{"compound": "LaRu2C2", "space_group": "#139", "method": "DFT (r2SCAN)", "volume of the conventional unit cell (Z = 2) [Å³]": 146.7, "volume per atom [Å³]": 14.67}
{"compound": "BaSr3Mg2Sb4", "space_group": "#8", "method": "MACE-MPA-0 (machine-learned potential)", "volume of the conventional unit cell [Å³]": 710.8, "number of formula units Z": 2}
{"compound": "Pb4GeSn3", "space_group": "#38", "method": "DFT (LDA)", "volume of the conventional unit cell [Å³]": 567.7, "number of formula units Z": 2, "volume per atom [Å³]": 35.48}
{"compound": "Fe5Pt6Al", "space_group": "#65", "method": "DFT (r2SCAN)", "volume of the conventional unit cell (24 atoms) [Å³]": 335.3}
{"compound": "Mg4TeSe3", "space_group": "Pm-3m", "method": "HISS", "volume of the conventional unit cell [Å³]": 174.9, "number of atoms in the cell": 8, "volume per atom [Å³]": 21.87}
{"compound": "Co12P7", "space_group": "#174", "method": "DFT (r2SCAN)", "volume of the conventional unit cell (Z = 1) [Å³]": 200.8, "volume per atom [Å³]": 10.57}
{"compound": "K3VSe4", "space_group": "I-43m", "method": "DFT (PBEsol)", "volume of the conventional unit cell (16 atoms) [Å³]": 481.5}
{"compound": "Y3Cu2Ge3", "space_group": "#63", "method": "DFT (r2SCAN)", "volume of the conventional unit cell (Z = 4) [Å³]": 626.2, "volume per atom [Å³]": 19.57}
{"compound": "PbMnO3", "space_group": "#99", "method": "r²SCAN+U", "volume of the conventional unit cell (5 atoms) [Å³]": 60.55}
{"compound": "V6O13", "space_group": "C2/m", "method": "DFT (LDA)", "volume of the conventional unit cell [Å³]": 410.8, "number of formula units Z": 2}
{"compound": "Zr2TiS3Se3", "space_group": "P3m1", "method": "MACE-MPA-0+D3(BJ) (machine-learned potential)", "volume of the conventional unit cell [Å³]": 198.6, "number of atoms in the cell": 9}
{"compound": "Zr2SiC3", "space_group": "#8", "method": "DFT (PBEsol)", "volume of the conventional unit cell [Å³]": 144.5, "number of formula units Z": 2}
{"compound": "Er2CuS", "space_group": "#63", "method": "DFT (r2SCAN)", "volume of the conventional unit cell (16 atoms) [Å³]": 328.6}
{"compound": "SnGe", "space_group": "I212121", "method": "GFN1-xTB (tight binding)", "volume of the conventional unit cell [Å³]": 450.6, "number of formula units Z": 8}
{"compound": "CdHgZnS3", "space_group": "#156", "method": "PET-MAD-S 1.6 (machine-learned potential)", "volume of the conventional unit cell [Å³]": 141.5, "number of atoms in the cell": 6, "volume per atom [Å³]": 23.59}
{"compound": "Li2Ag2Zn2GeSiO8", "space_group": "#81", "method": "hybrid DFT (HSE06)", "volume of the conventional unit cell [Å³]": 191.2, "number of formula units Z": 1, "volume per atom [Å³]": 11.95}